According to HSE06 hybrid DFT, a Sc_Si-N_C pair in 4H-silicon carbide (remark: shallow levels aren't counted) has an equilibrium charge state over the whole gap of 0 e.
At the HSE06 hybrid DFT level, Ge on In's site next to interstitial H in bixbyite In2O3 (space group Ia-3) (remark: shallow levels aren't counted) shows an equilibrium charge state over the whole gap of 2 e.
According to HSE06 hybrid DFT, a W_Mo-Se_S pair in 2H-molybdenum disulfide (space group P6_3/mmc) (remark: shallow levels aren't counted) has an equilibrium charge state over the whole gap of 0 e.